Compound & Space group & Theory & Result \\
\hline
Li$_3$ScRh$_2$O$_6$ & C2/m & DFT (r2SCAN) & n-type DOS effective mass 3.1 mₑ; effective conduction band density of states (300 K) 1.4e+20 per cm³; energy of the next conduction band above the lowest one 0.18 eV; valence-band hole effective mass 3.5 mₑ; m*$_{DOS}$,h 3.8 mₑ; N$_V$ (300 K) 1.9e+20 per cm³ \\
Eu(BF$_4$)Cl & Pmn2$_1$ & DFT (r2SCAN) & n-type DOS effective mass 1.1 mₑ; effective conduction band density of states (300 K) 3e+19 per cm³; energy difference from the first conduction band to the next with the same spin 0.05 eV; energy distance to the bottom of the conduction band of opposite spin 0.47 eV; spacing between the uppermost valence band and the next one of like spin 0.00 eV \\
ordered Sr$_{2.5}$Ca$_{0.5}$AlO$_4$F & Fmm2 & DFT (r2SCAN) & n-type DOS effective mass 0.43 mₑ; effective conduction band density of states (300 K) 7e+18 per cm³; energy of the next conduction band above the lowest one 0.91 eV; valence-band hole effective mass 2.1 mₑ; m*$_{DOS}$,h 3.5 mₑ; N$_V$ (300 K) 1.7e+20 per cm³ \\
CdGa$_2$SiO$_6$ & C2/c & DFT (r2SCAN) & n-type DOS effective mass 0.36 mₑ; effective conduction band density of states (300 K) 5.4e+18 per cm³; energy of the next conduction band above the lowest one 2.65 eV; valence-band hole effective mass 15 mₑ; m*$_{DOS}$,h 18 mₑ; N$_V$ (300 K) 1.9e+21 per cm³ \\
K$_2$ReOBr$_5$ & I4mm & r²SCAN+rVV10 & n-type DOS effective mass 8.4 mₑ; effective conduction band density of states (300 K) 6.1e+20 per cm³; energy of the next conduction band above the lowest one 0.00 eV; valence-band hole effective mass 2.1 mₑ; m*$_{DOS}$,h 5.4 mₑ; N$_V$ (300 K) 3.1e+20 per cm³ \\
FrBiMnCl6 & P312 & r²SCAN+U+rVV10 & n-type DOS effective mass 0.98 mₑ; effective conduction band density of states (300 K) 2.4e+19 per cm³; energy difference from the first conduction band to the next with the same spin 0.38 eV; energy distance to the bottom of the conduction band of opposite spin 0.06 eV; valence-band hole effective mass 12 mₑ; m*$_{DOS}$,h 8.5 mₑ \\
Li$_3$Bi$_2$PuS$_6$ & C2/m & DFT (r2SCAN) & n-type DOS effective mass 5.5 mₑ; effective conduction band density of states (300 K) 3.2e+20 per cm³; energy difference from the first conduction band to the next with the same spin 0.01 eV; m*$_{DOS}$,h 24 mₑ; N$_V$ (300 K) 3e+21 per cm³; spacing between the uppermost valence band and the next one of like spin 0.14 eV \\
NaCeAgS$_3$ & P2$_1$/m & DFT (r2SCAN) & n-type DOS effective mass 35 mₑ; effective conduction band density of states (300 K) 5.3e+21 per cm³; energy of the next conduction band above the lowest one 0.00 eV; valence-band hole effective mass 3.6 mₑ; m*$_{DOS}$,h 7.7 mₑ; N$_V$ (300 K) 5.3e+20 per cm³ \\
Sr$_2$GaO$_3$Br & P4/nmm & r²SCAN+rVV10 & n-type DOS effective mass 0.41 mₑ; effective conduction band density of states (300 K) 6.6e+18 per cm³; energy of the next conduction band above the lowest one 0.14 eV; valence-band hole effective mass 1.7 mₑ; m*$_{DOS}$,h 3.3 mₑ; N$_V$ (300 K) 1.5e+20 per cm³ \\
K3PbIn3Br8 & R-3m & r²SCAN+rVV10 & n-type DOS effective mass 0.54 mₑ; effective conduction band density of states (300 K) 9.9e+18 per cm³; energy of the next conduction band above the lowest one 0.55 eV; valence-band hole effective mass 3.3 mₑ; m*$_{DOS}$,h 8.3 mₑ; N$_V$ (300 K) 6e+20 per cm³ \\
CsK$_2$PbCl$_5$ & Immm & r²SCAN+rVV10 & n-type DOS effective mass 2.2 mₑ; effective conduction band density of states (300 K) 7.9e+19 per cm³; energy of the next conduction band above the lowest one 0.53 eV; valence-band hole effective mass 0.66 mₑ; m*$_{DOS}$,h 2.5 mₑ; N$_V$ (300 K) 1e+20 per cm³ \\
Tl3AsS3 & R3m & r²SCAN+rVV10 & n-type DOS effective mass 0.40 mₑ; effective conduction band density of states (300 K) 6.4e+18 per cm³; energy of the next conduction band above the lowest one 0.93 eV; valence-band hole effective mass 0.71 mₑ; m*$_{DOS}$,h 1.4 mₑ; N$_V$ (300 K) 4.1e+19 per cm³ \\
Pa(SO$_4$)$_2$Br & P-3m1 & DFT (r2SCAN) & n-type DOS effective mass 7.0 mₑ; effective conduction band density of states (300 K) 4.7e+20 per cm³; energy of the next conduction band above the lowest one 0.05 eV; valence-band hole effective mass 10 mₑ; m*$_{DOS}$,h 19 mₑ; N$_V$ (300 K) 2e+21 per cm³ \\
GaRhMoO$_6$ & P4$_2$nm & DFT (r2SCAN) & n-type DOS effective mass 1.6 mₑ; effective conduction band density of states (300 K) 5.3e+19 per cm³; energy of the next conduction band above the lowest one 0.37 eV; valence-band hole effective mass 3.5 mₑ; m*$_{DOS}$,h 13 mₑ; N$_V$ (300 K) 1.2e+21 per cm³ \\
K2YAcTe4 & P2/m & r²SCAN+rVV10 & n-type DOS effective mass 0.79 mₑ; effective conduction band density of states (300 K) 1.8e+19 per cm³; energy of the next conduction band above the lowest one 0.07 eV; valence-band hole effective mass 0.69 mₑ; m*$_{DOS}$,h 0.97 mₑ; N$_V$ (300 K) 2.4e+19 per cm³ \\
Cs$_3$CeAc$_2$Te$_6$ & C2/m & r²SCAN+rVV10 & n-type DOS effective mass 15 mₑ; effective conduction band density of states (300 K) 1.5e+21 per cm³; energy difference from the first conduction band to the next with the same spin 0.00 eV; energy distance to the bottom of the conduction band of opposite spin 0.20 eV; m*$_{DOS}$,h 17 mₑ; N$_V$ (300 K) 1.8e+21 per cm³ \\
C$_{14}$H$_{14}$O$_3$S & P-1 & r²SCAN+rVV10 & n-type DOS effective mass 13 mₑ; effective conduction band density of states (300 K) 1.2e+21 per cm³; energy of the next conduction band above the lowest one 0.05 eV; valence-band hole effective mass 20 mₑ; m*$_{DOS}$,h 9.9 mₑ; N$_V$ (300 K) 7.8e+20 per cm³ \\
Na$_3$HBrCl & P2$_1$/m & r²SCAN+rVV10 & n-type DOS effective mass 1.4 mₑ; effective conduction band density of states (300 K) 4.3e+19 per cm³; energy of the next conduction band above the lowest one 1.22 eV; valence-band hole effective mass 10 mₑ; m*$_{DOS}$,h 14 mₑ; N$_V$ (300 K) 1.3e+21 per cm³ \\
BiMgGa$_2$O$_6$ & C2/c & DFT (r2SCAN) & n-type DOS effective mass 1.1 mₑ; effective conduction band density of states (300 K) 3e+19 per cm³; energy difference from the first conduction band to the next with the same spin 0.31 eV; valence-band hole effective mass 7.0 mₑ; m*$_{DOS}$,h 6.8 mₑ; N$_V$ (300 K) 4.5e+20 per cm³ \\
SrMgAsF & P4/nmm & DFT (r2SCAN) & n-type DOS effective mass 0.44 mₑ; effective conduction band density of states (300 K) 7.2e+18 per cm³; energy of the next conduction band above the lowest one 0.78 eV; valence-band hole effective mass 0.70 mₑ; m*$_{DOS}$,h 6.8 mₑ; N$_V$ (300 K) 4.4e+20 per cm³ \\
BaCa2WN4 & Pmn21 & DFT (r2SCAN) & n-type DOS effective mass 1.7 mₑ; effective conduction band density of states (300 K) 5.4e+19 per cm³; energy of the next conduction band above the lowest one 0.04 eV; valence-band hole effective mass 2.1 mₑ; m*$_{DOS}$,h 3.9 mₑ; N$_V$ (300 K) 1.9e+20 per cm³ \\
CsTmS$_2$ & R-3m & r²SCAN+rVV10 & n-type DOS effective mass 1.1 mₑ; effective conduction band density of states (300 K) 3e+19 per cm³; energy of the next conduction band above the lowest one 2.03 eV; valence-band hole effective mass 0.91 mₑ; m*$_{DOS}$,h 1.9 mₑ; N$_V$ (300 K) 6.4e+19 per cm³ \\
Rb$_3$IrF$_6$ & C2/m & DFT (r2SCAN) & n-type DOS effective mass 7.9 mₑ; effective conduction band density of states (300 K) 5.5e+20 per cm³; energy of the next conduction band above the lowest one 0.01 eV; m*$_{DOS}$,h 37 mₑ; N$_V$ (300 K) 5.7e+21 per cm³; energy separation ΔE to the next valence band 0.00 eV \\
Dy$_3$(SeO$_3$)$_4$F & P6$_3$mc & DFT (r2SCAN) & n-type DOS effective mass 11 mₑ; effective conduction band density of states (300 K) 9.6e+20 per cm³; energy of the next conduction band above the lowest one 0.00 eV; valence-band hole effective mass 2.6 mₑ; m*$_{DOS}$,h 2.4 mₑ; N$_V$ (300 K) 9.5e+19 per cm³ \\